ilmenite magnesium metastannate was studied in rigid-ion Morse (force field), where its volume of the unit cell (hexagonal axes, Z = 6) equals 343.6 Å³.
Within GGA-PBE, MgPtO2 [R-3m] is found to have a volume of the unit cell (hexagonal axes) of 140.4 Å³, a number of atoms in the cell of 12 and a volume per atom of 11.70 Å³.
orthorhombic zinc germanate (Zn2GeO4) [Imma] was studied in HSE, where its volume of the unit cell (28 atoms) equals 293.2 Å³ and its volume per atom equals 10.47 Å³.
Within r²SCAN, HfTi3 [P6/mmm] is found to have a volume of the unit cell of 224.0 Å³, a number of formula units Z of 3 and a volume per atom of 18.67 Å³.
orthorhombic Ag2ZnBr4 [Fddd] was studied in r2SCAN+D4, where its volume of the unit cell (56 atoms) equals 1581 Å³.
Nb2SC MAX phase was studied in GGA-PBEsol, where its volume of the unit cell equals 106.9 Å³, its number of atoms in the cell equals 8 and its volume per atom equals 13.37 Å³.
Within GGA-PBEsol, hcp tantalum [P63/mmc] is found to have a volume of the unit cell (2 atoms) of 36.27 Å³.
HfTiInN [P-3m1] was studied in r²SCAN, where its volume of the unit cell (8 atoms) equals 124.6 Å³.